According to r²SCAN+U, NiRbO2 (I-42d, No. 122) has a maximum local magnetic moment of 1.80 Bohr magnetons, a saturation magnetic polarisation Js of 0.00 T and an E(lowest non-FM order) − E(FM) of -217 meV per magnetic atom.